Calculated properties

r2SCAN+rVV10, from the optical spectrum run on Ac1 Bi2 Na1 Te1 (P4/nmm, No. 129), wavelength: 633, thickness: 10 finished: Drude plasma energy ħω_p = 5.54 eV
r2SCANh run on Au5 Li3 Na8 O8 (Amm2, No. 38) finished: calculated Eg (direct) = 3.06 eV, crystallographic density Dx = 5.68 g/cm^3
a learned potential, Reuss's bound at 300 K, on a structure that the potential relaxed and DFT didn't run on In1 Li1 Sc2 (Fm-3m, No. 225) finished: MLIP-predicted bulk modulus (Reuss average) at 300 K = 58.6 GPa
PBEsol run on 2H-zinc monosulfide finished: calculated electronic band gap = 2.16 eV; vs lab value: band gap = 3.91 eV (2H, 2 K, gap at Gamma)
PBEsol run on Rb2ClF (P4/mmm) finished: average volume per atom = 29.8 Å^3/atom
PBEsol+D3(BJ) run on antifluorite dilithium telluride finished: frequency of the lowest Γ-point optical mode (negative values denote imaginary frequencies) = 292.7 cm^-1
r2SCAN run on Cu3 Lu5 Ni1 Y1 (P4mm, No. 99) finished: energy above the convex hull of competing phases = 35 meV/atom, electronic density of states at the Fermi level N(EF) = 0.74 per eV per atom
r2SCAN run on Pt4 Sc3 Si4 (Immm, No. 71) finished: calculated electronic band gap = 0.00 eV
r2SCAN run on KGa2 (Imma) finished: net magnetic moment μ = 0.00 μB per atom
PBEsol run on MgZn3Se4 (P-43m) finished: enthalpy of formation = -0.79 eV per atom
r2SCAN+rVV10 run on Ga7 Rb1 (R-3m, No. 166) finished: enthalpy of formation = -0.15 eV per atom
r2SCAN+D4 run on AgNO3·H2O (P1, No. 1) finished: enthalpy of formation = -0.58 eV per atom
PBE run on N7 Ti4 V2 Zr1 (R3m, No. 160), +2% biaxial strain in the (0001) plane finished: calculated electronic band gap = 0.00 eV
PBE+D3(BJ) run on 4H-stannic selenide, nanosheet, 2 layers finished: cleavage energy Ecl = 0.37 J m⁻²
PBE run on Re1 Se1 Te1, nanosheet finished: frequency of the lowest Γ-point optical mode (negative values denote imaginary frequencies) = 99.18 cm^-1
r2SCAN+rVV10 run on FrRa2SbBr2 (P-3m1) finished: crystallographic density Dx = 5.65 g/cm^3, energy above the convex hull of competing phases = 30 meV/atom
r2SCAN+rVV10 run on ordered Zr0.5Ti0.5O2 (P2/c, No. 13) finished: average volume per atom = 10.5 Å^3/atom
r2SCAN run on La1 O4 Sr1 Ti1 (Cmcm, No. 63) finished: maximum magnetic moment on an individual atom = 0.52 μB, volume magnetization μ0M = 0.00 T, modulus of the electron spin polarization P(EF) = 0.0 %, lowest energy among non-FM spin configurations, referenced to FM = -5.6 meV per magnetic atom
HSE06 run on As1 B3 Bi1 Sb1 (P3m1, No. 156) finished: calculated electronic band gap = 1.06 eV
r2SCAN run on As1 Li1 Yb1 (Pnma, No. 62) finished: enthalpy of formation = -1.20 eV per atom
WC run on Al3 O6 Sc1 (R3, No. 146), N(O) defect (site 2 of 2), 16.7% N finished: total magnetic moment per cell = 1 μB, maximum local spin moment = 0.266 μB
r2SCAN run on Ag1 O2 Sc1 (P6_3/mmc, No. 194) finished: average volume per atom = 13.9 Å^3/atom
r2SCAN run on Ce3Mn2N6 (I4/mmm) finished: crystallographic density Dx = 7.49 g/cm^3, energy above the convex hull of competing phases = -54 meV/atom, atomisation energy per atom = 5.61 eV per atom, electronic density of states at the Fermi level N(EF) = 0.18 per eV per atom
PBEsol run on α′-Ag3In, -1% biaxial strain in the (001) plane (remark: doubtful: the k-mesh, or the interpolation on it, may be too coarse) finished: frequency of the lowest Γ-point optical mode (negative values denote imaginary frequencies) = 91.75 cm^-1, phonon resistivity ρph perpendicular to c at T = 300 K = 5.304 uOhm cm, c-axis ρe-ph at 300 K = 5.125 uOhm cm, e-ph coupling constant = 0.312, electron mean free path at 300 K = 18.20 nm
r2SCAN run on Ca3PbHfO6 (R-3c) finished: net magnetic moment μ = 0.00 μB per atom
r2SCAN+rVV10 run on KPaO3 (Pm-3m) (remark: without LO-TO splitting) finished: highest Γ-point phonon frequency = 455 cm^-1
PBEsol run on ordered Ga0.5Al0.5P (P-4m2, No. 115) finished: Debye temperature from elastic constants = 472.1 K
PBE+D3(BJ) run on chalcopyrite AgGaS2 (I-42d), (110) surface, 14.0 Å film finished: surface ionization potential (IP) = 5.82 eV
rSCAN run on Ge1 S1 Se1 Sn1 (R3m, No. 160), +3% biaxial strain in the (0001) plane finished: calculated electronic band gap = 0.55 eV
PBEsol run on B2 C2 Mg1 (P-3m1, No. 164) finished: K0 = 232 GPa
r2SCAN+rVV10 run on Ba2 Cu1 F6 (Cmce, No. 64) finished: enthalpy of formation = -3.48 eV per atom
r2SCAN run on Rb2LiWBr6 (R3m) finished: enthalpy of formation = -1.36 eV per atom